Simulation summary

r²SCAN gives BaAgIn2Sn in Imm2 an energy above hull of 36 meV/atom, a cohesive energy of 3.05 eV/atom, a states at Fermi level of 0.28 per eV per atom, an unenhanced Sommerfeld coefficient of 3.30 mJ/(mol K²), a density of 6.91 g/cm³ and a formation energy with spin-orbit coupling of -0.464 eV/atom.
r²SCAN gives hexagonal Rh<sub>3</sub>Sc<sub>3</sub>GeAs<sub>2</sub> in P-62m, hexagonal an energy above hull of 0.0 meV/atom, a cohesive energy of 5.44 eV/atom, a states at Fermi level of 0.55 per eV per atom, an unenhanced Sommerfeld coefficient of 11.70 mJ/(mol K²) and a density of 7.53 g/cm³.
r²SCAN predicts that Zr3Ir2PtAl3 in P-62m has an energy above hull of 9 meV/atom, a cohesive energy of 6.37 eV/atom, a states at Fermi level of 0.41 per eV per atom, an unenhanced Sommerfeld coefficient of 8.82 mJ/(mol K²), a density of 9.87 g/cm³ and a formation energy with spin-orbit coupling of -1.054 eV/atom.
r²SCAN gives tetragonal AlPt<sub>6</sub>Sc in P4/mmm, tetragonal an energy above hull of 3 meV/atom, a cohesive energy of 6.14 eV/atom, a states at Fermi level of 0.65 per eV per atom, an unenhanced Sommerfeld coefficient of 12.16 mJ/(mol K²), a density of 16.93 g/cm³ and a formation energy with spin-orbit coupling of -0.894 eV/atom.
r²SCAN gives cubic Sn<sub>4</sub>Co<sub>4</sub>Sr<sub>3</sub> in I-43m, cubic an energy above hull of 210 meV/atom, a cohesive energy of 3.64 eV/atom, a states at Fermi level of 0.47 per eV per atom, an unenhanced Sommerfeld coefficient of 12.1 mJ/(mol K²), a density of 6.35 g/cm³ and a formation energy with spin-orbit coupling of -0.245 eV/atom.
r2SCAN+rVV10 predicts that trigonal Ti<sub>3</sub>InS<sub>6</sub> in P-3m1, trigonal has an energy above hull of 62 meV/atom, a cohesive energy of 4.97 eV/atom, a states at Fermi level of 0.31 per eV per atom, an unenhanced Sommerfeld coefficient of 7.3 mJ/(mol K²) and a density of 3.80 g/cm³.
r²SCAN gives Mg4Au5Bi in P4/mmm an energy above hull of 49 meV/atom, a cohesive energy of 3.09 eV/atom, a states at Fermi level of 0.29 per eV per atom, an unenhanced Sommerfeld coefficient of 6.8 mJ/(mol K²), a density of 11.36 g/cm³ and a formation energy with spin-orbit coupling of -0.455 eV/atom.
r²SCAN gives tetragonal Pt<sub>2</sub>Pd<sub>3</sub> in I4/mmm, tetragonal an energy above hull of 12 meV/atom, a cohesive energy of 4.76 eV/atom, a states at Fermi level of 1.46 per eV per atom, an unenhanced Sommerfeld coefficient of 17.25 mJ/(mol K²), a density of 15.63 g/cm³ and a formation energy with spin-orbit coupling of -0.027 eV/atom.
r2SCAN+rVV10 gives monoclinic Bi<sub>2</sub>GaMg<sub>3</sub> in C2/m, monoclinic an energy above hull of 113 meV/atom, a cohesive energy of 2.41 eV/atom, a states at Fermi level of 0.28 per eV per atom, an unenhanced Sommerfeld coefficient of 3.96 mJ/(mol K²), a density of 6.41 g/cm³ and a formation energy with spin-orbit coupling of -0.136 eV/atom.
r²SCAN gives orthorhombic In<sub>5</sub>Au<sub>4</sub>Sr<sub>2</sub> in Immm, orthorhombic an energy above hull of 108 meV/atom, a cohesive energy of 3.16 eV/atom, a states at Fermi level of 0.36 per eV per atom, an unenhanced Sommerfeld coefficient of 9.3 mJ/(mol K²), a density of 9.56 g/cm³ and a formation energy with spin-orbit coupling of -0.495 eV/atom.
r2SCAN+rVV10 gives trigonal ScYTe<sub>2</sub> in P-3m1, trigonal an energy above hull of 13 meV/atom, a cohesive energy of 4.85 eV/atom, a states at Fermi level of 0.64 per eV per atom, an unenhanced Sommerfeld coefficient of 6.04 mJ/(mol K²), a density of 5.91 g/cm³ and a formation energy with spin-orbit coupling of -1.448 eV/atom.
r²SCAN gives cubic trinickel silicide (Ni<sub>3</sub>Si) in Fm-3m, cubic an energy above hull of 82 meV/atom, a cohesive energy of 5.01 eV/atom, a states at Fermi level of 0.63 per eV per atom, an unenhanced Sommerfeld coefficient of 5.96 mJ/(mol K²) and a density of 8.09 g/cm³. In the lab, Ni3Si (Pm-3m) shows a density of 7.857 g/cm³ (X-ray).
r²SCAN gives rhombohedral niobium gallium carbide (Nb<sub>2</sub>GaC) in R3m, rhombohedral an energy above hull of 0.0 meV/atom, a cohesive energy of 6.43 eV/atom, a states at Fermi level of 0.41 per eV per atom, an unenhanced Sommerfeld coefficient of 3.88 mJ/(mol K²) and a density of 7.71 g/cm³. Experiment gives Nb2GaC (P63/mmc) a density of 7.73 g/cm³.
r²SCAN predicts that orthorhombic Ru<sub>2</sub>CaB<sub>6</sub> in Immm, orthorhombic has an energy above hull of 100 meV/atom, a cohesive energy of 6.11 eV/atom, a states at Fermi level of 0.38 per eV per atom, an unenhanced Sommerfeld coefficient of 8.10 mJ/(mol K²) and a density of 5.72 g/cm³.
r²SCAN predicts that tetragonal Ce<sub>4</sub>AsS<sub>3</sub> in I4/mmm, tetragonal has an energy above hull of 0.0 meV/atom, a cohesive energy of 5.66 eV/atom, a states at Fermi level of 0.68 per eV per atom, an unenhanced Sommerfeld coefficient of 12.80 mJ/(mol K²) and a density of 5.96 g/cm³.
r²SCAN gives Hf3Nb2In3 in Immm an energy above hull of 43 meV/atom, a cohesive energy of 5.05 eV/atom, a states at Fermi level of 0.70 per eV per atom, an unenhanced Sommerfeld coefficient of 13.20 mJ/(mol K²), a density of 10.75 g/cm³ and a formation energy with spin-orbit coupling of -0.159 eV/atom.
r2SCAN+rVV10 gives monoclinic La<sub>5</sub>BaSb<sub>6</sub> in C2/m, monoclinic an energy above hull of 56 meV/atom, a cohesive energy of 4.76 eV/atom, a states at Fermi level of 0.48 per eV per atom, an unenhanced Sommerfeld coefficient of 13.4 mJ/(mol K²), a density of 6.00 g/cm³ and a formation energy with spin-orbit coupling of -1.426 eV/atom.
r²SCAN gives orthorhombic ZnCa<sub>2</sub>Si<sub>3</sub> in Fmmm, orthorhombic an energy above hull of 0.0 meV/atom, a cohesive energy of 3.77 eV/atom, a states at Fermi level of 0.34 per eV per atom, an unenhanced Sommerfeld coefficient of 4.74 mJ/(mol K²) and a density of 3.08 g/cm³.
r²SCAN gives monoclinic Pt<sub>2</sub>RhNi<sub>8</sub> in C2/m, monoclinic an energy above hull of 18 meV/atom, a cohesive energy of 4.96 eV/atom, a states at Fermi level of 1.10 per eV per atom, an unenhanced Sommerfeld coefficient of 28.6 mJ/(mol K²), a density of 12.24 g/cm³ and a formation energy with spin-orbit coupling of -0.046 eV/atom.
r2SCAN+rVV10 gives monoclinic tantalum trisulphide (TaS3) in P2<sub>1</sub>/m, monoclinic an energy above hull of 0.0 meV/atom, a cohesive energy of 5.36 eV/atom, a states at Fermi level of 0.10 per eV per atom, an unenhanced Sommerfeld coefficient of 0.92 mJ/(mol K²), a density of 6.14 g/cm³ and a formation energy with spin-orbit coupling of -0.959 eV/atom. In the lab, TaS3 (P21/m) shows a density of 6.2 g/cm³ (monoclinic, X-ray diffraction).
r²SCAN predicts that Ti2Ni4Al3 in P-3m1 has an energy above hull of 91 meV/atom, a cohesive energy of 4.85 eV/atom, a states at Fermi level of 0.62 per eV per atom, an unenhanced Sommerfeld coefficient of 13.05 mJ/(mol K²) and a density of 5.89 g/cm³.
r²SCAN gives rhombohedral Zn<sub>6</sub>Mn in R-3m, rhombohedral an energy above hull of 12 meV/atom, a cohesive energy of 1.77 eV/atom, a states at Fermi level of 0.26 per eV per atom, an unenhanced Sommerfeld coefficient of 4.34 mJ/(mol K²) and a density of 7.14 g/cm³.
r²SCAN gives YSc2Pd2 in P4/mbm an energy above hull of 99 meV/atom, a cohesive energy of 4.74 eV/atom, a states at Fermi level of 0.86 per eV per atom, an unenhanced Sommerfeld coefficient of 10.10 mJ/(mol K²) and a density of 6.15 g/cm³.
r²SCAN gives tetragonal Pd<sub>3</sub>LaGe in I4mm, tetragonal an energy above hull of 34 meV/atom, a cohesive energy of 4.83 eV/atom, a states at Fermi level of 0.50 per eV per atom, an unenhanced Sommerfeld coefficient of 5.95 mJ/(mol K²) and a density of 9.15 g/cm³.
r²SCAN predicts that Mn3GaVSe8 in R3m has an energy above hull of 39 meV/atom, a cohesive energy of 3.63 eV/atom, a states at Fermi level of 0.40 per eV per atom, an unenhanced Sommerfeld coefficient of 12.2 mJ/(mol K²) and a density of 5.25 g/cm³.
r²SCAN gives Sc2V2Ge2N in I4/mmm an energy above hull of 50 meV/atom, a cohesive energy of 5.30 eV/atom, a states at Fermi level of 0.54 per eV per atom, an unenhanced Sommerfeld coefficient of 8.89 mJ/(mol K²) and a density of 5.28 g/cm³.
r²SCAN predicts that HoPtGe in Pnma (remark: 4f levels left out) has an energy above hull of 6 meV/atom, a states at Fermi level of 0.38 per eV per atom, an unenhanced Sommerfeld coefficient of 2.73 mJ/(mol K²), a density of 12.57 g/cm³ and a formation energy with spin-orbit coupling of -1.227 eV/atom.
r²SCAN predicts that orthorhombic PtIrHf in Cmcm, orthorhombic has an energy above hull of 80 meV/atom, a cohesive energy of 7.36 eV/atom, a states at Fermi level of 0.59 per eV per atom, an unenhanced Sommerfeld coefficient of 4.14 mJ/(mol K²), a density of 19.13 g/cm³ and a formation energy with spin-orbit coupling of -0.959 eV/atom.
r²SCAN predicts that monoclinic Cu<sub>3</sub>KCl<sub>6</sub> in C2/m, monoclinic has an energy above hull of 38 meV/atom, a cohesive energy of 3.03 eV/atom, a states at Fermi level of 0.29 per eV per atom, an unenhanced Sommerfeld coefficient of 6.9 mJ/(mol K²) and a density of 3.29 g/cm³.
r2SCAN+rVV10 predicts that rhombohedral PuTh<sub>3</sub>Cs<sub>4</sub>S<sub>8</sub> in R-3m, rhombohedral has an energy above hull of 38 meV/atom, a cohesive energy of 5.11 eV/atom, a states at Fermi level of 0.44 per eV per atom, an unenhanced Sommerfeld coefficient of 16.6 mJ/(mol K²), a density of 5.94 g/cm³ and a formation energy with spin-orbit coupling of -1.942 eV/atom.
r²SCAN predicts that hexagonal CuSb in P6<sub>3</sub>/mmc, hexagonal has an energy above hull of 40 meV/atom, a cohesive energy of 3.18 eV/atom, a states at Fermi level of 0.44 per eV per atom, an unenhanced Sommerfeld coefficient of 2.10 mJ/(mol K²), a density of 7.99 g/cm³ and a formation energy with spin-orbit coupling of 0.042 eV/atom.
r2SCAN+rVV10 gives monoclinic PaAgCsTe<sub>4</sub> in P2<sub>1</sub>/m, monoclinic an energy above hull of 41 meV/atom, a cohesive energy of 3.81 eV/atom, a states at Fermi level of 0.19 per eV per atom, an unenhanced Sommerfeld coefficient of 3.15 mJ/(mol K²), a density of 6.87 g/cm³ and a formation energy with spin-orbit coupling of -0.847 eV/atom.